r²SCAN run on La3Mg2Ni4 [C2/m] finished: colour CIELAB (L*) = 79, colour CIELAB (a*) = 1, colour CIELAB (b*) = 1, colour CIELAB (C*) = 1
r2SCAN with spin–orbit coupling run on Bi4O4Se3 [Amm2], holes (remark: The undoped crystal's own electrons and holes change the coefficient by 10 μV/K or more up to 10¹⁹ per cm³ at 600 K and up to 10¹⁹ at 900 K, and the second set's often at heavier doping and lower temperature too. Those values hang on the gap, and on giving electrons and holes the same relaxation time. r2SCAN usually makes a gap too narrow. HSE06 gives these bands a gap of 0.71 eV) finished: Seebeck coefficient at 300 K (doping 1e+18 per cm³) = 509 μV/K, Seebeck coefficient at 300 K (doping 1e+19 per cm³) = 312 μV/K, Seebeck coefficient at 300 K (doping 1e+20 per cm³) = 125 μV/K, Seebeck coefficient at 300 K (doping 1e+21 per cm³) = 12 μV/K
GGA-PBEsol run on MnAlB [C2/m] finished: lowest optical phonon at the zone centre (negative if imaginary) = 263.4 cm⁻¹
PBE0 run on Y7Bi3O10Cl10 [Pm] finished: calculated least direct gap = 5.56 eV, density = 4.99 g/cm³
r²SCAN run on Zr3Ge [P42/n], at 300 K (remark: metallic, and in good metals electrons carry most of the heat; the lattice part leaves out scattering by electrons, so may be too high) finished: lattice thermal conductivity (a) = 4.1 W/(m K), lattice thermal conductivity (b) = 4.1 W/(m K), lattice thermal conductivity (c) = 5.0 W/(m K)
r²SCAN run on La2Ni7Al12 [P-6] finished: electrons per atom (filled shells, La 5d) = 2.4, band centre from the Fermi level (filled shells, La 5d) = -2.52 eV, electrons per atom (filled shells, La 4f) = 0.2, band centre from the Fermi level (filled shells, La 4f) = -1.76 eV, electrons per atom (filled shells, Ni 3d) = 8.9, band centre from the Fermi level (filled shells, Ni 3d) = -2.21 eV
r2SCAN+U run on Tl2MgCoF6 [Fm-3m] finished: field gradient's asymmetry (Co) = 0.00, quadrupole coupling size (Co) = 90.6 MHz, highest NQR line (Co) = 19.4 MHz, field gradient Vzz (F) = 6.69 ×10²¹ V/m², field gradient's asymmetry (F) = 0.10
r2SCAN+U run on KCoP3O9 [P-6c2] finished: shear modulus = 33.8 GPa, Young's modulus = 87.0 GPa, Poisson ratio = 0.29, density = 2.96 g/cm³, hydrostatic bulk modulus = 68.1 GPa, universal anisotropy index = 0.08